With PBE+D3(BJ), we obtain for In₄Se₃S [Pm] a cell volume V of 228.3 Å³, a number of formula units Z of 1 and a volume per atom of 28.54 Å³.

Calculations on ScNiZn [Pnma] with r2SCAN yield a cell volume V (12 atoms) of 183.4 Å³.

With vdW-DF2, we obtain for Cu₂AgZn [P4mm] a cell volume V (Z = 1) of 62.81 Å³.

With r2SCAN, we obtain for NaLiH₂ [R3̄m] a cell volume V (hexagonal axes) of 131.0 Å³ and a number of formula units Z of 3.

Calculations on ZrHfO₄ [P2₁/c] with PBEsol yield a cell volume V of 151.1 Å³ and a number of formula units Z of 2.

With r²SCAN+rVV10, we obtain for KTlAg2Br6 [R3] a cell volume V (hexagonal axes) of 903.0 Å³, a number of formula units Z of 3 and a volume per atom of 30.10 Å³.

With r2SCAN, we obtain for Sc3Cu4Ge4 [Immm] a cell volume V of 346.1 Å³ and a number of formula units Z of 2.

Calculations on PbSbO₂I [P2₁/m] with r2SCAN yield a cell volume V (Z = 2) of 247.4 Å³ and a volume per atom of 24.74 Å³.

With r²SCAN+SOC, we obtain for ZnHgS₂ [P3m1] a cell volume V of 180.1 Å³ and a number of atoms in the cell of 8.

Calculations on NaAc2PaSe6 [R3] with r²SCAN+rVV10 yield a cell volume V (hexagonal axes) of 945.6 Å³ and a number of atoms in the cell of 30.

Calculations on GdLu7Mo12O48 [P1] with r2SCAN yield a cell volume V of 1368 Å³ and a number of atoms in the cell of 68.

With PBEsol, we obtain for Ba₂AgSi [R3m] a cell volume V (hexagonal axes) of 466.6 Å³ and a number of formula units Z of 3.

Calculations on SrCa₆Sn [P4/mmm] with LDA yield a cell volume V of 272.7 Å³ and a number of formula units Z of 1.

With SOGGA11, we obtain for In₂AsSb [R3̄m] a cell volume V (hexagonal axes, 12 atoms) of 309.0 Å³.

With r²SCAN+D3(BJ), we obtain for CH4N2O [P21/c] a cell volume V (Z = 4) of 276.2 Å³.

Calculations on NbMo8 [I4/mmm] with r2SCAN yield a cell volume V of 286.4 Å³ and a number of formula units Z of 2.